First-principles data

crystal  space group  theory  remark  result
Ca2Cu6Pt7AuO24  P-1  r2SCAN+U  -  unit-cell volume (40 atoms) 422.8 Å³
GdAgAl4Ge2  R-3m, no. 166  DFT-r2SCAN  -  unit cell volume (hexagonal axes) 480.0 Å³; number of formula units Z 3
trigonal Te  P3121, no. 152  DFT-r2SCAN  -  unit cell volume 108.6 Å³; number of atoms in the cell 3; volume per atom 36.20 Å³
triclinic CaGe2O5  -  rigid-ion Morse (force field)  doubtful  volume of the unit cell (16 atoms) 189.1 Å³; volume per atom 11.82 Å³
CoPt2Zn  P4/mmm, no. 123  DFT-r2SCAN  -  conventional cell volume (Z = 1) 55.56 Å³; volume per atom 13.89 Å³
Ga3Al3As5Bi  P3m1, no. 156  DFT-PBE  -  cell volume 301.8 Å³; number of formula units Z 1
Heusler LiAg2In  -  DFT-r2SCAN  -  unit cell volume (Z = 4) 284.2 Å³
CdMnTe2  Cm  vdW-DF2  -  unit cell volume 292.3 Å³; number of atoms in the cell 8
BaSrY2O5  Cm, no. 8  DFT-r2SCAN  -  unit-cell volume 302.0 Å³; number of atoms in the cell 18; volume per atom 16.78 Å³
zinc-blende NbN  F-43m  PW91  -  cell volume V (Z = 4) 108.1 Å³
Bi7Ta3O18  C2/m  DFT-r2SCAN  -  cell volume 1634 Å³; number of atoms in the cell 112
K4ZnSb2  C2221, no. 20  DFT-r2SCAN  -  unit cell volume 1098 Å³; number of formula units Z 4; volume per atom 39.22 Å³
CaLuCuSeS2  Cmcm, no. 63  DFT-r2SCAN  -  unit cell volume 508.3 Å³; number of formula units Z 4; volume per atom 21.18 Å³
Ta2Ti2MoP5  P-6m2, no. 187  DFT-r2SCAN  -  unit cell volume (10 atoms) 154.8 Å³; volume per atom 15.48 Å³
Pb2SSe  P4/mmm, no. 123  DFT-PBEsol  -  unit-cell volume 108.4 Å³; number of formula units Z 1
Mg2Zn3CdO6  Cm, no. 8  DFT-PBEsol  -  unit cell volume (Z = 2) 300.9 Å³
SnSeTe  I212121  DFT-PBEsol  doubtful: it relaxed to a cell whose proportions differ from the given one's by over 8%  unit-cell volume (12 atoms) 403.8 Å³
BiV2F9  P321  DFT-r2SCAN  -  conventional cell volume 167.2 Å³; number of atoms in the cell 12
ZnIn2Se4  Fd-3m  DFT-HSE06  -  volume of the unit cell (Z = 8) 1396 Å³
CuPt-ordered Ga0.5Al0.5As  R3m, no. 160  DFT-PBE  -  volume of the conventional unit cell (hexagonal axes) 285.4 Å³; number of atoms in the cell 12
La2CoTi3O10  I-4m2, no. 119  r2SCAN+U  -  unit cell volume 397.4 Å³; number of formula units Z 2; volume per atom 12.42 Å³
Mg4Pt5Cu  P4/mmm  DFT-PBEsol  -  volume of the conventional unit cell (10 atoms) 148.8 Å³
EuPrAg5Si  Cmcm, no. 63  PBE+U  -  volume of the conventional unit cell 742.7 Å³; number of formula units Z 4
CsCuO2  Cmcm, no. 63  PET-MAD-S 1.6 (machine-learned potential)  -  cell volume 348.1 Å³; number of formula units Z 4